{"formula": "GaIn₄IrLa", "sg": "P4/mmm, no. 123", "xc": "r²SCAN", "plasma frequency [eV]": 4.89, "rms Fermi velocity [×10⁵ m/s]": 8.09, "resistivity times mean free path [×10⁻¹⁶ Ω m²]": 17.4, "lowest plasma frequency [eV]": 4.26, "highest plasma frequency [eV]": 5.17, "resistivity times mean free path along best axis [×10⁻¹⁶ Ω m²]": 15.5}
{"formula": "LiO₈", "sg": "R3̄m, no. 166", "case": "(011̄2) surface, terminated by a half-occupied layer of O, with a half-occupied layer of O and 2 O beneath", "xc": "r²SCAN", "work function [eV]": 5.24}
{"formula": "Al₈ScY₃", "sg": "R3m, no. 160", "case": "(011̄2) surface, terminated by 2 Y, with 2 Al beneath", "xc": "r²SCAN", "work function [eV]": 3.14}
{"formula": "EuB12H12", "sg": "P31c", "xc": "r²SCAN shifted to the HSE06 gap", "onset of direct absorption at 1 per μm [eV]": 4.66, "theoretical onset above band gap [eV]": 0.00, "onset of direct absorption at 10 per μm [eV]": 4.70, "direct absorption at 589 nm [per μm]": 0.00, "efficiency of an ideal solar cell 0.5 μm thick by direct absorption [%]": 0.0}